DFT results

3C-silicon carbide was studied in r2SCAN, where its unit cell volume (8 atoms) equals 82.64 Å³. Within r²SCAN+rVV10, C20H6F10N2O2 [#2] is found to have a cell volume V (Z = 2) of 857.6 Å³.